Calculated properties

r²SCAN with HSE06 band edges predicts that H at an interstitial site (H$_{i}$) in tetragonal MgZrN$_{2}$ [I4$_{1}$/amd] (growth conditions giving the lowest defect formation energy) has a formation energy for E$_{F}$ in the middle of the band gap of 0.68 eV.
r²SCAN with HSE06 band edges predicts that substitutional O on the As site (OAs) in monoclinic CdSiAsP [Cc] (growth conditions giving the lowest defect formation energy) has a formation energy for E$_{F}$ in the middle of the band gap of 2.35 eV.
r²SCAN+rVV10 with HSE06 band edges predicts that a missing S atom (VS) in orthorhombic Mg$_{2}$CdSeS$_{2}$ [Cmc2$_{1}$] (growth conditions giving the lowest defect formation energy) (remark: further charges may be stable) has a formation energy for E$_{F}$ in the middle of the band gap of 2.06 eV.
r²SCAN+rVV10 with HSE06 band edges gives substitutional In on the Cd site (InCd) in tetragonal MgHgCd$_{2}$S$_{4}$ [I$\bar{4}$2m] (growth conditions giving the lowest defect formation energy) a formation energy for E$_{F}$ in the middle of the band gap of -0.23 eV.